{"formula": "As3Au2CuSr3", "sg": "Cmcm, no. 63", "xc": "r²SCAN+rVV10", "conventional cell volume (36 atoms) [Å³]": 848.2, "volume per atom [Å³]": 23.56}
{"formula": "LuRuIn5", "sg": "P4/mmm", "xc": "WC", "conventional cell volume (Z = 1) [Å³]": 154.9, "volume per atom [Å³]": 22.13}
{"formula": "HfMnPt", "sg": "I4mm, no. 107", "xc": "PET-OMat-S (machine-learned potential)", "conventional cell volume (6 atoms) [Å³]": 100.2}
{"formula": "B2SbN", "sg": "P-4m2", "xc": "PBEsol", "conventional cell volume [Å³]": 47.23, "number of atoms in the cell": 4, "volume per atom [Å³]": 11.81}
{"formula": "AsBiCl8Tl2", "sg": "Immm, no. 71", "xc": "PBEsol", "conventional cell volume (24 atoms) [Å³]": 759.9}
{"formula": "TiWO5", "sg": "I4mm", "xc": "SevenNet-l3i5 (machine-learned potential)", "conventional cell volume [Å³]": 253.1, "number of formula units Z": 2}
{"formula": "Bi2GaSn", "sg": "Fm-3m, no. 225", "xc": "LDA", "conventional cell volume (Z = 4) [Å³]": 418.5}
{"formula": "C5IY3", "sg": "C2/m, no. 12", "xc": "rev-vdW-DF2", "conventional cell volume [Å³]": 618.8, "number of atoms in the cell": 36}
{"formula": "AuPt2Sn", "sg": "P4/mmm, no. 123", "xc": "LDA", "conventional cell volume [Å³]": 65.84, "number of atoms in the cell": 4}
{"formula": "Ca2P2TeZn2", "sg": "R-3m, no. 166", "xc": "r²SCAN+rVV10", "conventional cell volume (hexagonal axes) [Å³]": 465.6, "number of formula units Z": 3}
{"formula": "GeK4Se4", "sg": "Pnma, no. 62", "xc": "r²SCAN+rVV10", "conventional cell volume (36 atoms) [Å³]": 1164}
{"formula": "Al2CNZr4", "sg": "P-3m1, no. 164", "xc": "PET-MAD-S 1.6 (machine-learned potential)", "conventional cell volume (8 atoms) [Å³]": 135.1}
{"formula": "CsTaTe3", "sg": "P63/mmc", "xc": "r²SCAN+rVV10", "conventional cell volume [Å³]": 356.0, "number of formula units Z": 2}
{"formula": "fcc Pt", "xc": "SCAN", "conventional cell volume (4 atoms) [Å³]": 59.15, "volume per atom [Å³]": 14.79}
{"formula": "HfZrN2", "sg": "P4/nmm", "xc": "PBEsol", "conventional cell volume [Å³]": 185.0, "number of formula units Z": 4, "volume per atom [Å³]": 11.57}
{"formula": "ordered Al0.5In0.5N", "sg": "P4/mmm, no. 123", "xc": "PET-MAD-S 1.6 (machine-learned potential)", "conventional cell volume [Å³]": 42.50, "number of atoms in the cell": 4}
{"formula": "PdAuIn2", "sg": "P-3m1", "xc": "r2SCAN", "conventional cell volume (Z = 1) [Å³]": 84.92, "volume per atom [Å³]": 21.23}
{"formula": "Cu2S4SnZn", "sg": "Pmn2_1, no. 31", "xc": "HSE06", "conventional cell volume (16 atoms) [Å³]": 323.2, "volume per atom [Å³]": 20.20}
{"formula": "PdSr2", "sg": "I4/mcm, no. 140", "xc": "PBEsol", "conventional cell volume [Å³]": 383.6, "number of formula units Z": 4, "volume per atom [Å³]": 31.97}
{"formula": "LiSi8", "sg": "Imm2, no. 44", "xc": "r2SCAN", "conventional cell volume (Z = 2) [Å³]": 331.7}
{"formula": "L12 Fe3Ga", "xc": "LDA", "conventional cell volume [Å³]": 45.08, "number of formula units Z": 1}
{"formula": "Al3HfNiPt2Zr2", "sg": "Amm2, no. 38", "xc": "HSEsol", "conventional cell volume (Z = 2) [Å³]": 298.9}
{"formula": "AlBN2", "sg": "Pmm2", "xc": "rev-vdW-DF2", "conventional cell volume [Å³]": 187.9, "number of atoms in the cell": 16, "volume per atom [Å³]": 11.74}
{"formula": "O3SbY", "sg": "Pnma, no. 62", "xc": "r2SCAN", "conventional cell volume [Å³]": 295.0, "number of atoms in the cell": 20}
{"formula": "Cd4SnSiO8", "sg": "I-4", "xc": "r²SCAN+D3(BJ)-ATM", "conventional cell volume [Å³]": 406.3, "number of atoms in the cell": 28, "volume per atom [Å³]": 14.51}
{"formula": "Hg8S6SeTe", "sg": "Pm, no. 6", "xc": "r2SCAN", "conventional cell volume (16 atoms) [Å³]": 442.8, "volume per atom [Å³]": 27.68}
{"formula": "Tb5Ag2Sb", "sg": "Fmmm", "xc": "r²SCAN+rVV10", "conventional cell volume (Z = 8) [Å³]": 1686}
{"formula": "AlCuSSe", "sg": "Cc, no. 9", "xc": "r2SCAN", "conventional cell volume [Å³]": 318.5, "number of formula units Z": 4}
{"formula": "Fe3Sn7", "sg": "Im-3m", "xc": "r2SCAN", "conventional cell volume (40 atoms) [Å³]": 842.4, "volume per atom [Å³]": 21.06}
{"formula": "Hf2NZn", "sg": "Cmcm, no. 63", "xc": "HSE06", "conventional cell volume (Z = 4) [Å³]": 242.4}
{"formula": "N3V3Zr2", "sg": "C2, no. 5", "xc": "PBE", "conventional cell volume [Å³]": 381.8, "number of formula units Z": 4}
{"formula": "In2MgO4", "sg": "Cmcm, no. 63", "xc": "r2SCAN", "conventional cell volume (28 atoms) [Å³]": 326.2}